DFT results

- Cs2MnSnCl6 (Fm-3m): r²SCAN+U+rVV10 magnetization M 0.00 μB per atom
- Al2PAs (P3m1): HISS computed Eg (direct) 3.115 eV
- AlSiP (R3m), hole carriers: HSE06 with spin–orbit coupling Seebeck coefficient at 900 K and a carrier concentration of 1e+18 cm⁻³ 643 μV/K, Seebeck coefficient at 900 K and a carrier concentration of 1e+19 cm⁻³ 445 μV/K, Seebeck coefficient at 900 K and a carrier concentration of 1e+20 cm⁻³ 251 μV/K, Seebeck coefficient at 900 K and a carrier concentration of 1e+21 cm⁻³ 91 μV/K
- CoFeLaSi2 (I-4m2): r2SCAN minimum Co–Si interatomic distance 2.30 Å, minimum Fe–Si interatomic distance 2.30 Å, minimum La–Si interatomic distance 3.19 Å
- NbBr4 (C2/m), holes: r²SCAN with spin–orbit coupling (remark: The undoped crystal's own electrons and holes change the coefficient by 10 μV/K or more up to 10¹⁸ per cm³ at 600 K and up to 10¹⁹ at 900 K, and the second set's often at heavier doping and lower temperature too. Those values, of which some even have their sign reversed, hang on the gap, and on giving electrons and holes the same relaxation time. r2SCAN usually makes a gap too narrow. HSE06 gives these bands a gap of 1.75 eV; The holes are so heavy that they may hop rather than move in bands, which the calculation assumes) maximum power factor per unit relaxation time (PF/τ) at 300 K 4.3 ×10¹⁰ W/(m K² s), maximum power factor per unit relaxation time (PF/τ) at 600 K 2.6 ×10¹⁰ W/(m K² s), maximum power factor per unit relaxation time (PF/τ) at 900 K 2.8 ×10¹⁰ W/(m K² s)
- BaSb2F8 (C2/m): HSE06 computed VBM–CBM gap 5.72 eV
- Ga5Mn (I4/mcm): r2SCAN Bader volume averaged over Mn sites 12.8 Å³, Bader volume averaged over Ga sites 17.7 Å³
- LiKSiAs2 (C2/m): r²SCAN shifted to the HSE06 gap long-wavelength refractive index 2.78, electronic dielectric constant 7.73, index of refraction n for 589 nm light 2.98, long-wavelength Δn 0.443, optical anisotropy Δn (589 nm) 0.345, photon energy hν at the 1 per micron onset of direct absorption 0.87 eV
- Zn4La2CaSi4 (Immm): r2SCAN Ca 3d partial density of states at the Fermi level per eV per Ca atom 0.42, La 5d partial density of states at the Fermi level per eV per La atom 1.14, La 4f partial density of states at the Fermi level per eV per La atom 0.071, Zn 3d partial density of states at the Fermi level per eV per Zn atom 0.013, Si 3p partial density of states at the Fermi level per eV per Si atom 0.19
- MnBi4S7 (C2/m): r²SCAN+rVV10 ΔEf -0.56 eV atom⁻¹
- Li5NCl2 (Immm): PBEsol lowest optical phonon frequency at Γ (imaginary shown as negative) 124.2 cm^-1, mean κ_lat (T = 300 K) 2.224 W/(m·K), directionally averaged lattice thermal conductivity at 300 K without isotope scattering 2.242 W/(m·K)
- rhombohedral BiFeO3(11-20) deposited on hexagonal Si3N4(10-10): r²SCAN+rVV10 shortest nearest-neighbour distance across the interface 1.63 Å
- ThCdRb2Se4 (P2/m): PBEsol electron band mass 0.24 mₑ
- bixbyite In2O3, defect pair of an interstitial F atom and an interstitial H atom: HSE06 total magnetization for charge state q = +1 1 μB, total magnetization for charge state q = 0 0 μB
- Zn7SrO8 (P3m1): MACE-MPA-0+D3(BJ) (machine-learned potential) Voigt–Reuss–Hill shear modulus 27.03 GPa, Young's modulus (Voigt–Reuss–Hill average) 75.40 GPa, elastic stiffness coefficient c11 157.5 GPa, elastic stiffness coefficient c12 109.3 GPa, elastic stiffness coefficient c13 92.76 GPa, elastic stiffness coefficient c33 170.3 GPa
- CdAg2GeS4 (Pmn21), hole carriers: r²SCAN with spin–orbit coupling (remark: The undoped crystal's own electrons and holes change the coefficient by 10 μV/K or more up to 10¹⁸ per cm³ at 900 K, and the second set's often at heavier doping and lower temperature too. Those values hang on the gap, and on giving electrons and holes the same relaxation time. r2SCAN usually makes a gap too narrow. HSE06 gives these bands a gap of 1.75 eV) maximum power factor per unit relaxation time (PF/τ) at 300 K 9.2 ×10¹⁰ W/(m K² s), maximum power factor per unit relaxation time (PF/τ) at 600 K 24 ×10¹⁰ W/(m K² s), maximum power factor per unit relaxation time (PF/τ) at 900 K 35 ×10¹⁰ W/(m K² s)
- CaSr3O4 (Pm-3m): r²SCAN+D4 volume per atom 16.3 A^3/atom
- AmLa3Li2Sb2O12 (P1), 121Sb Mössbauer parameters: r2SCAN average Mössbauer isomer shift (IS) referenced to InSb 8.07 mm/s
- Nowotny–Juza LiZnN(100) deposited on monoclinic ZrO2(11-1): r²SCAN+rVV10 separation work 1.07 J m⁻², shortest nearest-neighbour distance across the interface 1.89 Å, dipole-induced potential shift at the interface 0.200 eV
- AlAuZr (P63/mmc), +3% uniaxial strain parallel to [11-20]: HSEsol volume per atom 18.1 A^3/atom
- Pt2FeAl (I4/mmm): r2SCAN volume per atom 14.1 A^3/atom
- amorphous Sn0.73Ga0.27O1.865: r²SCAN+rVV10 (remark: a learned potential made the glass) density (d) 6.312 g cm⁻³, E 131.549 GPa, mean cationic coordination number ⟨CN⟩ 5.620, average bond distance 2.032 Å, formation energy E_f -1.803 eV atom⁻¹
- 2H-MoS2 (P63/mmc), defect pair of S-site C and Mo-site Nb: r2SCAN trap level Et − Ev (1-/2-) 0.88 eV
- Mn2B (P-1): r2SCAN theoretical density 6.27 g cm⁻³, energy relative to competing phases 90 meV per atom, cohesive energy 4.44 eV atom⁻¹, density of states at the Fermi level 0.44 per eV per atom; vs observed: Mn2B (phase not stated): density = 6.9 g/cm³
- T2-Al2MgC2, Mg-site vanadium: r²SCAN with HSE06 band edges no-phonon line energy for electron trapping by the defect in charge state +1 1.84 eV, reorganization energy for electron capture by the q = +1 defect 0.35 eV, mean phonon energy of the q → q − 1 electron-capture transition with q = +1 73 meV, HR factor S, lower limit (e⁻ capture, charge state +1) 4.8, configuration-coordinate crossing-point barrier for electron capture by the +1 charge state 1.58 eV, PL peak position for radiative electron capture by the +1 charge state 1.49 eV
- HfRu2Ge (Fm-3m): PBEsol+DMFT largest screened d-shell local moment in the paramagnetic phase 0.000 μB, max. d-shell μ_inst 1.433 μB
- Ga6Cr2Ti3 (Pmmn): r2SCAN electronic DOS at the Fermi energy 0.67 per eV per atom
- tetragonal TiAl(110) contact to orthorhombic Sc2Te3(001): r²SCAN+rVV10 with HSE06 band edges (remark: this method failed a lab check: a barrier's change between two metals on one substrate) electron Schottky barrier 0.145 eV, hole Schottky barrier 0.184 eV
- In3AuSr4 (Pmm2): r2SCAN density of states N(E) averaged over approximately EF ± 0.2 eV 0.651 states/eV per atom, Voigt–Reuss–Hill shear modulus 15.82 GPa, Young's modulus (Voigt–Reuss–Hill average) 40.36 GPa, VRH Poisson's ratio 0.275, isotropic aggregate VP 3.066 km s⁻¹, S-wave velocity of the polycrystalline material 1.707 km s⁻¹
- RhCaAs (P42/mmc): PBEsol volume per atom 24.0 A^3/atom
- cubic TaC(100) deposited on rhombohedral Ga3PO7(11-20): r²SCAN+rVV10 shortest nearest-neighbour distance across the interface 2.02 Å
- low quartz (SiO2), defect pair of O-site N and O-site N: HSE06 complex binding energy (EF at the CBM, isolated defects minus complex) -0.84 eV